DFT results

| crystal | symmetry | theory | depth of the other spin channel's band edge below the valence band maximum [eV] | energy of the other spin channel's band edge above the conduction band minimum [eV] |
|---|---|---|---|---|
| trigonal U2NpO6 | P-3m1 | r2SCAN+U | 2.64 | 0.91 |